Calculated properties

* BiIn2GaS6 in P2_1/m, No. 11: r²SCAN+rVV10 theoretical minimum direct band gap 2.26 eV, theoretical electronic band gap Eg with SOC included 1.91 eV
* Pb2Cd2S3Te in Cm, No. 8: PET-MAD-S 1.6 (machine-learned potential) lowest Γ-point phonon frequency excluding acoustic modes (imaginary reported as negative) 34.84 cm^-1
* La2RhIrSn4 in Amm2, No. 38, Ir-193 Moessbauer spectrometry: r2SCAN meta-GGA Ir Mössbauer shift δ (w.r.t. Ir metal) -0.08 mm/s
* Cs2Fe(CO3)2 in C2/m, No. 12: r²SCAN+U splitting between the top valence band and the next same-spin band 0.97 eV
* SrLaGa4 in I-4m2, No. 119: HSE06 hybrid DFT near-Fermi-level density of states (DOS, window half-width ≈ 0.2 eV) 0.565 states/eV per atom
* Cs2ZrCl4Br2(100) surface in C2/m, No. 12, 12.8 Å thin film: HSEsol VBM depth below vacuum 6.97 eV
* manganese selenogallate (MnGa2Se4) in I-42m, No. 121: r²SCAN and PBEsol+U (remark: signs depend on the cell's orientation) piezoelectric constant e14 -0.07 C/m2, piezoelectric constant e36 -0.02 C/m2
* R-3m NaYS2(10-14) on Fd-3m Si(110), fit 2: r²SCAN+rVV10 with HSE06 band edges valence-band edge of the film above that of the substrate -2.07 eV, conduction-band edge of the film above that of the substrate 0.000182 eV
* Sr2Ni4BiSb3 in P-4m2, No. 115: r2SCAN meta-GGA formation energy -0.51 eV atom⁻¹
* TaNb3AsP3 in Cm, No. 8, neutral arsenic on the phosphorus site (As_P) (site 6 of 6), supercell of 32 atoms: r2SCAN meta-GGA near-Fermi-level density of states (DOS, window half-width ≈ 0.4 eV) 0.209 states/eV per atom
* Ir5In3 in Cmmm, No. 65: r2SCAN meta-GGA K0 228 GPa
* MgAu2Ga in P6_3/mmc, No. 194: r2SCAN meta-GGA near-Fermi-level density of states (DOS, window half-width ≈ 0.4 eV) 0.203 states/eV per atom
* Sr3Ta2TiO9 in P-3m1, No. 164, ε_[11-20] = -0.8%, uniaxial: mBEEF near-Fermi-level density of states (DOS, window half-width ≈ 0.4 eV) 0.231 states/eV per atom, strain energy 0.693 meV atom⁻¹, applied uniaxial stress (σ > 0 for tension) -1.924 GPa
* FeZn6 in Fm-3m, No. 225: r2SCAN meta-GGA theoretical energy gap 0.00 eV
* Ca5Y3S8 in R-3m: r2SCAN meta-GGA spectral width of the hyperbolic regime 0.00 eV, average interband ε₂ between 800 and 2500 nm 2.6
* Sr2CaAg3Bi4 in P-4m2, No. 115: r²SCAN+rVV10 Bader volume averaged over Sr sites 22.8 Å³, Bader volume averaged over Ca sites 15.3 Å³, Bader volume averaged over Ag sites 26.3 Å³, Bader volume averaged over Bi sites 39.1 Å³
* Sr3Zn2In2Ge4 in P-3m1, No. 164: r2SCAN meta-GGA Zn 3d PDOS per atom integrated over occupied states 10, centroid of the occupied Zn 3d PDOS (EF = 0) -7.75 eV, In 5s PDOS per atom integrated over occupied states 1.0, centroid of the occupied In 5s PDOS (EF = 0) -6.52 eV, In 5p PDOS per atom integrated over occupied states 1.8, centroid of the occupied In 5p PDOS (EF = 0) -4.46 eV
* Sr2RhPdN in P4/mmm: HSE06 hybrid DFT theoretical energy gap 0.00 eV
* Sc3TaFe8 in R3m, No. 160: r2SCAN meta-GGA mean atomic volume 14.2 Å3/atom
* Au3TaTe4 in P-43m, No. 215: r²SCAN and r²SCAN+rVV10 max. EO coefficient rij 1.92 pm/V, maximum electro-optic figure of merit n³r 57.4 pm/V, max. EO figure of merit n³r/εr (εr parallel to the field) 5.42 pm/V, refractive index n 3.104
* La3AgSiS7 in P6_3, No. 173, silicon-site phosphorus (P_Si): r²SCAN with HSE06 band edges (remark: further charges may be stable) ZPL position for hole capture by a center of charge -3 2.33 eV, Franck-Condon shift dFC for capture of a hole by a center of charge -3 0.65 eV, average phonon energy for hole capture in charge state -3 26 meV, lower bound on the Huang–Rhys factor S for hole capture in charge state -3 24.7, classical nonradiative hole-trapping barrier (defect charge -3 before capture) 1.09 eV, emission maximum assuming radiative hole capture by a center of charge -3 1.68 eV
* Sr2MnO2F2 in I4/mmm, No. 139: HSE06 hybrid DFT (remark: not the ground state; doubtful: the run may have ended in a false, metastable or unconverged electronic or spin state) theoretical energy gap 1.39 eV
* NbCu7 in Fm-3m, No. 225: DFT-LDA total magnetic moment per atom 0.11 Bohr magnetons per atom
* BaIr3Ge2 in P6/mmm, No. 191: r2SCAN meta-GGA formation energy -0.49 eV atom⁻¹